compound  space group  method  result
Mg2ZrPbO6  R3  HSE06  cell volume (hexagonal axes, 30 atoms) 350.8 Å³
VFe2Co  Fm-3m  r2SCAN  cell volume V (16 atoms) 193.3 Å³
Li2BaS2  P-3m1  r2SCAN  cell volume V (Z = 1) 113.3 Å³
Na6InSn2  R-3m  r2SCAN  unit cell volume (hexagonal axes, 27 atoms) 801.4 Å³